Calculated properties

crystal & method & ideal work of separation [J m-2] & smallest cross-interface atomic separation [Å] & interface dipole potential step ΔV [eV] \\
\hline
tetragonal NiF$_{2}$(101) on top of orthorhombic AlTaO$_{4}$(001), lattice match 3 & r2SCAN+rVV10 & 2.40 & 1.87 & -0.334 \\